DFT results

r²SCAN predicts that ZrNb(PO4)3 in No. 161 has an avg. Bader charge (Zr) of 2.84 e, an avg. Bader charge (Nb) of 3.03 e, an avg. Bader charge (P) of 3.92 e and an avg. Bader charge (O) of -1.47 e. r2SCAN+U gives CrP2O6 in No. 15 an electron density-of-states effective mass of 8.5 m_0, an effective density of states in the conduction band at 300 K of 6.3e+20 cm^-3, an energy of the next same-spin conduction band above the lowest conduction band of 1.16 eV, a hole effective mass of 2.6 m_0, a mh* (DOS) of 5.3 m_0 and an effective DOS Nv (T = 300 K) of 3.1e+20 cm^-3. r²SCAN predicts that Sc3PdCu8 in No. 166 (spin-orbit: if heavy) has a ρph(300 K) along the best-conducting direction (r2SCAN, SOC-corrected where applicable) of 21.53 μΩ cm, a ratio of worst-direction to best-direction resistivity in r2SCAN, after any SOC correction of 1.61, a r2SCAN Ziman electron-phonon resistivity at 77 K, SOC-corrected where applicable of 4.95 μΩ cm, a phonon-limited TCR at 300 K of 0.356 % per K, a Drude relaxation time at 300 K (r2SCAN, with any spin-orbit correction) of 9.8 fs and a Drude plasma energy at the r2SCAN level, with any correction for the spin-orbit interaction of 4.17 eV. HSE06+D3 gives iridium triantimonide in No. 204 a theoretical band gap of 0.93 eV. LDA predicts that V2Pb in No. 139 (in the unit cell of Ta2Pb) has a density of states within about 0.2 eV of the Fermi energy of 0.842 states/eV per atom and a mean magnitude of the group velocity on the Fermi surface of 2.753 10⁵ m/s. r2SCAN+rVV10 gives Cu3CrS3 in No. 148 a highest magnetic moment on any atom of 2.91 μB, a magnetic polarization J of 0.33 T and a ferromagnetic stabilization energy relative to the lowest competing magnetic order of 8 meV per magnetic atom. r2SCAN+U predicts that NaLaNiWO6 in P21/m has a number of 5d electrons per tungsten atom in filled states of 3.0, a W 5d-band center vs. VBM (occupied states) of -4.43 eV, a number of 2p electrons per oxygen atom in filled states of 4.9 and an O 2p-band center vs. VBM (occupied states) of -2.47 eV. r²SCAN predicts that TiIrCuGa in No. 216 has a DOS at the Fermi level of 0.81 per eV per atom. r2SCAN+rVV10 gives monoclinic Al2O3(100)/zircon-type NbBO4(110) an ideal work of separation of 0.67 J m⁻² and a minimum interfacial distance of 1.94 Å. r2SCAN+rVV10 predicts that the V_Ag^{0} defect in sylvanite (AgAuTe4) (Ag-rich) has an energy of formation of 0.70 eV. r2SCAN + SOC predicts that hole carriers in BaZnPb in No. 194 (remark: The undoped crystal's own electrons and holes change the coefficient by 10 μV/K or more up to 10²⁰ per cm³ at 300 K, up to 10²⁰ at 600 K and up to 10²¹ at 900 K, and the second set's often at heavier doping and lower temperature too. Those values, of which some even have their sign reversed, hang on the overlap, and on giving electrons and holes the same relaxation time. r2SCAN can close a real gap) has a 600 K Seebeck coefficient when doped to 1e+18 carriers per cubic centimeter of -47 μV/K, a 600 K Seebeck coefficient when doped to 1e+19 carriers per cubic centimeter of -46 μV/K, a 600 K Seebeck coefficient when doped to 1e+20 carriers per cubic centimeter of -38 μV/K and a 600 K Seebeck coefficient when doped to 1e+21 carriers per cubic centimeter of 38 μV/K. GGA-PBEsol predicts that the Ca_Ga^{0} defect in CaV2Ga4 in No. 139 (28-atom host supercell, chemical potentials taken from the elemental phases) has an energy of formation of 3.05 eV. HSE predicts that the V_Zr–Hf_Zr complex in monoclinic zirconium dioxide in No. 14 (remark: the host may rearrange around Hf_Zr–v_Zr(0); the host may rearrange around Hf_Zr–v_Zr(-1); Hf_Zr–v_Zr can rearrange into a lower defect) has a (0/-1) acceptor level above the valence band of 1.95 eV and a (0/-1) acceptor level below the conduction band of 3.26 eV. r²SCAN gives Sr2NiRuZn6 in No. 166 an imaginary part of the interband dielectric function at 0.5 eV of 47, an imaginary part of the interband dielectric function at 0.75 eV of 48, an imaginary part of the interband dielectric function at 1 eV of 24, an imaginary part of the interband dielectric function at 1.25 eV of 19, an imaginary part of the interband dielectric function at 1.5 eV of 16 and an imaginary part of the interband dielectric function at 2 eV of 13. r2SCAN and r2SCAN+rVV10 gives Mg2TeS in No. 156 (remark: signs depend on the cell's orientation) a lattice contribution to the linear electro-optic coefficient r33 of -2.54 pm/V, a lattice contribution to the linear electro-optic coefficient r13 of 0.03 pm/V, a lattice contribution to the linear electro-optic coefficient r22 of 0.05 pm/V and a lattice contribution to the linear electro-optic coefficient r51 of 0.37 pm/V. r2SCAN + SOC gives hole carriers in KNaGeO3 in No. 33 (remark: The holes are so heavy that they may hop rather than move in bands, which the calculation assumes) a 900 K Seebeck coefficient when doped to 1e+18 carriers per cubic centimeter of 839 μV/K, a 900 K Seebeck coefficient when doped to 1e+19 carriers per cubic centimeter of 641 μV/K, a 900 K Seebeck coefficient when doped to 1e+20 carriers per cubic centimeter of 442 μV/K and a 900 K Seebeck coefficient when doped to 1e+21 carriers per cubic centimeter of 242 μV/K. r²SCAN predicts that Ra2LaRuO6 in Fm-3m has a ⟨V_Bader⟩(Ra) of 26.3 Å^3, a ⟨V_Bader⟩(La) of 17.2 Å^3, a ⟨V_Bader⟩(Ru) of 9.7 Å^3 and a ⟨V_Bader⟩(O) of 13.7 Å^3. r²SCAN gives LaIrAs in No. 109 a phonon energy at which the cumulative resistivity at 77 K reaches 50% of its total of 8.9 meV. r2SCAN+rVV10 predicts that monolayer GaSe on Td-WTe2 has an unrelaxed separation energy per unit area of 0.228 J m⁻², an interfacial spacing of 3.548 Å, a WF of the contact of 4.430 eV and a ΔE_vac on adding the sheet of 0.012 eV. HSE predicts that the Ta_Fe defect in alpha-bismuth ferrite (1 out of 6) (remark: doubtful: the result may owe much to the strain of another method's geometry) has a theoretical largest spacing between adjacent energy levels near the Fermi level of 1.326 eV and a theoretical gap between the highest occupied and lowest unoccupied levels of 0.772 eV. PET-OMAD-S (machine-learned potential) predicts that the (110) surface of HfZr2CN2 in I4/mmm (9.1 Å film) has a γ_surf of 1.55 J m⁻². r2SCAN + SOC gives electron transport in MgGaAlTe2Se2 in No. 1 a maximum power factor divided by relaxation time at 300 K of 6.4 ×10¹⁰ W/(m K² s), a maximum power factor divided by relaxation time at 600 K of 20 ×10¹⁰ W/(m K² s) and a maximum power factor divided by relaxation time at 900 K of 34 ×10¹⁰ W/(m K² s). r2SCAN with HSE06 band edges predicts that Ga on Si's site in MgSi2B12 in Pnma (site 4c at 0.08 0.25 0.87) has a no. of unpaired electrons for defect charge 0 of 1 and a no. of unpaired electrons for defect charge -1 of 0.00. r²SCAN predicts that a random mixed crystal of Al1.5Y0.5O3 in No. 167 (remark: The cell didn't keep the structure that is given, since its atoms moved up to 1.3 Å from their sites, so its values are those of a distorted form) has an average length of the aluminum–oxygen bonds in this structure of 2.00 Å and an average length of the yttrium–oxygen bonds in this structure of 2.34 Å.